First-principles data

trigonal SrScAu$_{2}$Ga$_{2}$ [P$\bar{3}$m1] | r2SCAN | lowest zone-centre optic mode frequency (negative when imaginary): 63.56 cm⁻¹
monoclinic Ta$_{2}$VN$_{3}$ [Cm] | PET-OMAD-S (machine-learned potential) | lowest zone-centre optic mode frequency (negative when imaginary): 168.6 cm⁻¹
orthorhombic ordered W$_{0.5}$Mo$_{0.5}$Pt [Pmm2] | PET-OMAD-S (machine-learned potential) | lowest zone-centre optic mode frequency (negative when imaginary): 88.37 cm⁻¹
monoclinic La$_{3}$Zn$_{2}$Hg$_{4}$ [C2/m] | SevenNet-0 (machine-learned potential) | lowest zone-centre optic mode frequency (negative when imaginary): 16.22 cm⁻¹
tetragonal CuMg$_{5}$ [P4/mmm] | PBEsol | lowest zone-centre optic mode frequency (negative when imaginary): 90.95 cm⁻¹
hexagonal TiClI$_{3}$ [P6$_{3}$mc], 3 GPa | HSE06+D3 | lowest zone-centre optic mode frequency (negative when imaginary): 10.78 cm⁻¹
antiperovskite La$_{3}$InN [Pm$\bar{3}$m] | r2SCAN | lowest zone-centre optic mode frequency (negative when imaginary): 81.52 cm⁻¹
CsNaY2Se4 [P-6m2] | PBEsol | lowest zone-centre optic mode frequency (negative when imaginary): 32.02 cm⁻¹ | one-third of the trace of the high-frequency dielectric tensor: 6.040 | κ$_{l}$,avg (300 K): 2.175 W/m-K | 300 K lattice thermal conductivity (LTC) transverse to the c axis: 2.919 W/m-K | κ$_{L}$,c(300 K): 0.687 W/m-K | average lattice thermal conductivity of the isotopically pure crystal at room temperature: 2.190 W/m-K